- L12 HfAl$_{3}$: r2SCAN meta-GGA unscreened plasma energy of free electrons 7.30 eV, lowest plasmon 16.62 eV, plasmonic quality −ε1/ε2 at 633 nm 0.18, sunlight absorbed by an opaque piece 34 %, daylight through a 10 nm film 31 %, mean interband ε2 from 800 to 2500 nm 28
- Sc2HfRh (Cmcm): r2SCAN meta-GGA unscreened plasma energy of free electrons 2.86 eV, least unscreened plasma energy over polarisations 1.81 eV, lowest plasmon 13.63 eV, plasmonic quality −ε1/ε2 at 633 nm 0.02, sunlight absorbed by an opaque piece 44 %, daylight through a 10 nm film 26 %
- tetragonal Ba$_{2}$SrCaAu (P4/mmm, #123): r2SCAN meta-GGA unscreened plasma energy of free electrons 2.57 eV, least unscreened plasma energy over polarisations 2.47 eV, lowest plasmon 3.75 eV, width of clear window above plasmon 0.11 eV, plasmonic quality −ε1/ε2 at 633 nm 1.9, sunlight absorbed by an opaque piece 34 %
- orthorhombic PdCu$_{2}$Zn$_{2}$ (Immm, #71): r2SCAN meta-GGA unscreened plasma energy of free electrons 7.52 eV, least unscreened plasma energy over polarisations 6.43 eV, lowest plasmon 13.77 eV, plasmonic quality −ε1/ε2 at 633 nm 1.4, sunlight absorbed by an opaque piece 26 %, daylight through a 10 nm film 42 %
- tetragonal Pd$_{9}$InAl$_{2}$ (P4/mmm, #123): r2SCAN meta-GGA unscreened plasma energy of free electrons 5.12 eV, least unscreened plasma energy over polarisations 4.95 eV, plasmonic quality −ε1/ε2 at 633 nm 0.10, sunlight absorbed by an opaque piece 37 %, daylight through a 10 nm film 16 %, width of hyperbolic range 0.00 eV
- tetragonal Mg$_{5}$PdGa$_{4}$ (P4/mmm, #123): r2SCAN meta-GGA unscreened plasma energy of free electrons 8.21 eV, least unscreened plasma energy over polarisations 7.04 eV, lowest plasmon 13.03 eV, plasmonic quality −ε1/ε2 at 633 nm 3.7, sunlight absorbed by an opaque piece 14 %, daylight through a 10 nm film 33 %
- BaY4S6 (Cmcm): r2SCAN meta-GGA unscreened plasma energy of free electrons 2.67 eV, least unscreened plasma energy over polarisations 0.88 eV, lowest plasmon 1.66 eV, width of clear window above plasmon 1.24 eV, sunlight absorbed by an opaque piece 64 %, daylight through a 10 nm film 83 %
- tetragonal K$_{3}$Ag$_{2}$Cl$_{7}$ (I4/mmm, #139): r2SCAN+rVV10 unscreened plasma energy of free electrons 2.55 eV, least unscreened plasma energy over polarisations 0.24 eV, lowest plasmon 1.88 eV, width of clear window above plasmon 3.93 eV, plasmonic quality −ε1/ε2 at 633 nm 0.38, sunlight absorbed by an opaque piece 57 %
- tetragonal VMn$_{2}$Al$_{3}$ (P4mm, #99): r2SCAN meta-GGA unscreened plasma energy of free electrons 3.51 eV, least unscreened plasma energy over polarisations 1.36 eV, lowest plasmon 17.68 eV, sunlight absorbed by an opaque piece 44 %, daylight through a 10 nm film 22 %, width of hyperbolic range 0.00 eV
- monoclinic MgAg$_{4}$Sb (C2/m, #12): r2SCAN meta-GGA unscreened plasma energy of free electrons 5.19 eV, least unscreened plasma energy over polarisations 4.15 eV, lowest plasmon 9.10 eV, plasmonic quality −ε1/ε2 at 633 nm 0.80, sunlight absorbed by an opaque piece 28 %, daylight through a 10 nm film 22 %
- orthorhombic SrMg$_{5}$Zn$_{3}$ (Cmcm, #63): r2SCAN meta-GGA unscreened plasma energy of free electrons 4.37 eV, least unscreened plasma energy over polarisations 3.75 eV, lowest plasmon 10.72 eV, plasmonic quality −ε1/ε2 at 633 nm 1.0, sunlight absorbed by an opaque piece 25 %, daylight through a 10 nm film 26 %
- orthorhombic Mg$_{7}$Ag$_{2}$Zn$_{2}$ (Imm2, #44): r2SCAN meta-GGA unscreened plasma energy of free electrons 6.32 eV, least unscreened plasma energy over polarisations 6.22 eV, lowest plasmon 10.23 eV, plasmonic quality −ε1/ε2 at 633 nm 1.7, sunlight absorbed by an opaque piece 15 %, daylight through a 10 nm film 22 %